1. Ca4Al2N (Cmmm), (100) surface: r2SCAN (remark: on (100), next to Ca and N) r2SCAN energy of H₂ fragments coadsorbed on neighboring sites -0.97 eV